DFT results

Task: estimate the DFT-r2SCAN result for VWN2 (space group Imm2).
Answer: unit cell volume (Z = 2) 74.92 Å³

Task: estimate the DFT (LDA) result for Cu2GaAlS4 (space group I-42m, no. 121).
Answer: unit cell volume (16 atoms) 286.7 Å³

Q: What does DFT-r2SCAN give for GdPdAuIn (space group R-3m, no. 166)?
A: The unit cell volume (hexagonal axes) is 495.6 Å³ and the number of atoms in the cell is 24.

Task: estimate the DFT-r2SCAN result for HfTe2 (space group P63mc, no. 186).
Answer: unit cell volume (6 atoms) 197.5 Å³

Q: What does DFT-PBEsol give for SnTe3 (space group P4/mmm, no. 123)?
A: The unit cell volume is 124.8 Å³, the number of formula units Z is 1 and the volume per atom is 31.20 Å³.

Q: What does HSE06+D3(BJ) give for ZnBiI (space group Cmcm, no. 63)?
A: The unit cell volume (Z = 4) is 409.6 Å³ and the volume per atom is 34.13 Å³.

Q: What does DFT-PBEsol give for Y2GaAlO6 (space group Cm, no. 8)?
A: The conventional cell volume (20 atoms) is 240.5 Å³ and the volume per atom is 12.02 Å³.

Q: What does DFT-r2SCAN give for Fe2Co (space group P4/mmm, no. 123)?
A: The unit cell volume is 68.88 Å³ and the number of atoms in the cell is 6.

Q: What does PET-OMat-S (machine-learned potential) give for CuAuIn (space group Imma, no. 74)?
A: The unit cell volume (Z = 4) is 236.3 Å³.

Q: What does OFR2 give for TaNb2N3 (space group P-62c, no. 190)?
A: The conventional cell volume (Z = 2) is 136.1 Å³ and the volume per atom is 11.35 Å³.

Q: What does PET-OMat-S+D3(BJ) (machine-learned potential) give for Cd2Zn3S2Te3 (space group R3m, no. 160)?
A: The conventional cell volume (hexagonal axes) is 808.4 Å³, the number of formula units Z is 3 and the volume per atom is 26.95 Å³.

Q: What does DFT-r2SCAN give for Nb4Co5Ir3 (space group P2/m) (remark: doubtful)?
A: The unit cell volume (12 atoms) is 169.4 Å³.